Simulation summary

With LAK, we obtain for NaCrTiS4 (Cm) (at 10 GPa) a net magnetization of 0.4 Bohr magnetons per atom. Calculations on P-4m2 Si3Ge (112) [diamond structure (110)] on Fd-3m Si (110) with r2SCAN+rVV10 yield a work of separation of 3.60 J m⁻², a minimum interfacial distance of 2.35 angstrom and a dipole potential step across the interface of -0.00185 eV. With r2SCAN, we obtain for ThMn12-type ZrFe12 a net magnetization of 2.3 Bohr magnetons per atom. With r2SCAN with HSE06 band edges, we obtain for a rhodium-on-antimony antisite in Sr2RhSbO6 (P21/c, no. 14) (remark: further charges may be stable) a reorganisation energy λ for hole capture by a centre of charge -1 of 0.21 eV, an average vibrational quantum for hole capture by a center of charge -1 of 40 meV, a lower limit on the Huang–Rhys factor for hole capture by a center of charge -1 of 5.3 and a spectral width of the emission at T = 300 K (h⁺ capture, initial q = -1) of 0.27 eV.